## orthorhombic SrGe2O5 in Cmce, at 300 K
r²SCAN results
median group speed of heat-carrying modes in the direction of poorest heat conduction: 2.1 km s⁻¹
median lifetime of heat-carrying phonons along the direction of lowest thermal conductivity: 5.1 ps

## monoclinic InCoBa2O5 in P21, at 300 K
r²SCAN+U results
median speed of the phonons responsible for heat conduction along the easiest heat-flow direction: 1.7 km s⁻¹
median phonon lifetime (heat-carrying modes, κ_max direction): 5.4 ps

## trigonal Ta2BaO6 in P-31m, at 600 K
r²SCAN results
median group speed of heat-carrying modes in the direction of poorest heat conduction: 1.3 km s⁻¹
median lifetime of heat-carrying phonons along the direction of lowest thermal conductivity: 3.5 ps

## rhombohedral SnZnAsP in R3m, at 600 K
r²SCAN results
median group speed of heat-carrying modes in the direction of poorest heat conduction: 1.3 km s⁻¹
median lifetime of heat-carrying phonons along the direction of lowest thermal conductivity: 39 ps

## tetragonal Sc2Ba3O5Se in P4/mmm, at 300 K
r²SCAN results
median group speed of heat-carrying modes in the direction of poorest heat conduction: 1.8 km s⁻¹
median lifetime of heat-carrying phonons along the direction of lowest thermal conductivity: 15 ps

## GaCrSe3 in Cmc21, at 300 K
r²SCAN+rVV10 results
median group speed of heat-carrying modes in the direction of poorest heat conduction: 1.3 km s⁻¹
median lifetime of heat-carrying phonons along the direction of lowest thermal conductivity: 120 ps

## orthorhombic ZnSr2As2 in Cmc21, at 300 K
r²SCAN+rVV10 results
median speed of the phonons responsible for heat conduction along the easiest heat-flow direction: 1.9 km s⁻¹
median phonon lifetime (heat-carrying modes, κ_max direction): 7.6 ps

## monoclinic Y2NBr2Cl in C2/m, at 600 K
r²SCAN+rVV10 results
median speed of the phonons responsible for heat conduction along the easiest heat-flow direction: 1.9 km s⁻¹
median phonon lifetime (heat-carrying modes, κ_max direction): 4.4 ps

## monoclinic RhBr3 in C2/m, at 600 K
r²SCAN+rVV10 results
median speed of the phonons responsible for heat conduction along the easiest heat-flow direction: 1.6 km s⁻¹
median phonon lifetime (heat-carrying modes, κ_max direction): 8.8 ps

## tetragonal BaNdCuO5B in P4bm, at 300 K
r²SCAN results
median group speed of heat-carrying modes in the direction of poorest heat conduction: 2.2 km s⁻¹
median lifetime of heat-carrying phonons along the direction of lowest thermal conductivity: 11 ps

## monoclinic RbAuSe2O8 in C2/m, at 300 K
r²SCAN results
median group speed of heat-carrying modes in the direction of poorest heat conduction: 0.93 km s⁻¹
median lifetime of heat-carrying phonons along the direction of lowest thermal conductivity: 3.1 ps

## CuAsTe3 in Cmc21, at 300 K
r²SCAN+rVV10 results
median speed of the phonons responsible for heat conduction along the easiest heat-flow direction: 1.4 km s⁻¹
median phonon lifetime (heat-carrying modes, κ_max direction): 4.9 ps

## TaOF3 in Cmcm, at 300 K
r²SCAN+rVV10 results
median speed of the phonons responsible for heat conduction along the easiest heat-flow direction: 3.2 km s⁻¹
median phonon lifetime (heat-carrying modes, κ_max direction): 2.9 ps

## monoclinic Zr2Se3S3 in Pm, at 600 K
r²SCAN+rVV10 results
median group speed of heat-carrying modes in the direction of poorest heat conduction: 1.4 km s⁻¹
median lifetime of heat-carrying phonons along the direction of lowest thermal conductivity: 39 ps

## CsHoCoSe3 in Cmcm, at 300 K
r²SCAN+rVV10 results
median speed of the phonons responsible for heat conduction along the easiest heat-flow direction: 1.3 km s⁻¹
median phonon lifetime (heat-carrying modes, κ_max direction): 10 ps

## trigonal CdI2 in P-3m1, at 300 K
r²SCAN+rVV10 results
median group speed of heat-carrying modes in the direction of poorest heat conduction: 0.99 km s⁻¹
median lifetime of heat-carrying phonons along the direction of lowest thermal conductivity: 42 ps

## monoclinic NiCuP2O7 in C2, at 300 K
r²SCAN+U results
median heat-carrier speed: 2.3 km s⁻¹

## Ca2NiMnO6 in P312, at 600 K
r²SCAN+U results
median group speed of heat-carrying modes in the direction of poorest heat conduction: 2.6 km s⁻¹
median lifetime of heat-carrying phonons along the direction of lowest thermal conductivity: 3.8 ps

## triclinic AgH3C5O3S in P-1, at 300 K
r²SCAN results
median heat-carrier speed: 1.7 km s⁻¹
median τ of heat-carrying phonons: 8.3 ps

## orthorhombic PrKF4 in Pnma, at 600 K
r²SCAN results
median speed of the phonons responsible for heat conduction along the easiest heat-flow direction: 2.0 km s⁻¹
median phonon lifetime (heat-carrying modes, κ_max direction): 1.5 ps